Computed values

formula  space group  case  functional  remark  result
CdS0.625Te0.375  P63mc  random alloy  HSE06  -  calculated band-gap energy 1.62 eV
P4/mmm TiAlN2(001) [rock salt (100)] on P-4m2 AlInP2(100) [zincblende (110)]  -  -  r²SCAN+rVV10  this method failed a lab check: work of separation  work of separation W<sub>sep</sub> 1.38 J/m2
Sr2Ti2O5  Imma  (011) surface, ending in O over Sr, TiO2, O, Sr and TiO2  r²SCAN  -  vacuum work function 2.19 eV
RhGeSbO<sub>6</sub>  P-31c  -  r²SCAN  -  maximum polar LO phonon wavenumber 730 cm-1
Pb<sub>4</sub>CuSe<sub>2</sub>Te<sub>3</sub>  I4mm  -  r²SCAN+rVV10  -  formation enthalpy -0.34 eV per atom
Zr<sub>3</sub>Ni<sub>2</sub>Cu<sub>4</sub>  P-62m  -  r²SCAN  -  N_4d(E<sub>F</sub>) of Zr in states/(eV·Zr atom) 0.92; N_3d(E<sub>F</sub>) of Ni in states/(eV·Ni atom) 0.27; N_3d(E<sub>F</sub>) of Cu in states/(eV·Cu atom) 0.087
NbRh<sub>3</sub>  Pm-3m  -3% biaxial strain in the (111) plane, other dimensions held  HISS  -  near-Fermi-level density of states (DOS, window half-width ≈ 0.2 eV) 0.299 states/eV per atom; mean Fermi speed 7.879 10⁵ m/s; energy difference ΔE with respect to the unstrained lattice 66.12 meV per atom; direction-averaged in-plane stress σ<sub>ip</sub> (positive for tension) -27.25 GPa
FeNb<sub>2</sub>O<sub>7</sub>  P-1  -  r²SCAN+U+rVV10  -  highest magnetic moment on any atom 3.98 μB; magnetization 0.00 T
NbAu  P4/mmm  -  HSE06  -  mean atomic volume 17.3 Å3/atom
KBiMn<sub>2</sub>Cl<sub>8</sub>  P-1  -  r²SCAN+U+rVV10  -  calculated band-gap energy 3.42 eV
Al5P2Sb3  Imm2  neutral Sb vacancy (site 2 of 2), 30-atom cell  r²SCAN  -  cell spin magnetic moment 1 μB; largest atomic spin magnetic moment 0.126 μB
Cs<sub>3</sub>Fe<sub>2</sub>F<sub>9</sub>  P6<sub>3</sub>/mmc  -  r²SCAN+U shifted to the HSE06 gap  -  refractive index n (λ → ∞) 1.53; optical permittivity ε<sub>opt</sub> 2.34; 589 nm refractive index 1.54; static electronic birefringence 0.014; refractive-index anisotropy at 589 nm 0.016; Abbe coefficient 57